Calculations on orthorhombic Hg3CdSeTe3 (space group Pmm2, #25) with HSE06 yield a volume of the conventional unit cell of 270.3 Å³ and a number of formula units Z of 1.

With r2SCAN, we obtain for Ti3Zn2Ga (space group P4/mmm) a unit cell volume (6 atoms) of 91.51 Å³ and a volume per atom of 15.25 Å³.

With HSE06, we obtain for Rh2CuAl2 (space group P3m1) a unit cell volume (5 atoms) of 74.17 Å³ and a volume per atom of 14.83 Å³.

Calculations on hexagonal CaGa2 (space group P6/mmm, #191) with PBEsol yield a unit cell volume (Z = 1) of 63.90 Å³.

With r2SCAN, we obtain for MgHgTe2 (space group P-4m2) a unit cell volume of 138.4 Å³ and a number of formula units Z of 1.

With r2SCAN, we obtain for monoclinic Mn2Fe3 (space group C2/c, #15) a conventional cell volume (20 atoms) of 265.6 Å³ and a volume per atom of 13.28 Å³.

With r2SCAN+rVV10, we obtain for monoclinic K8FeSb7S16 (space group C2, #5) a unit cell volume (Z = 2) of 1823 Å³.

With r2SCAN, we obtain for trigonal TaNb5 (space group P-3m1, #164) a unit cell volume of 108.2 Å³ and a number of atoms in the cell of 6.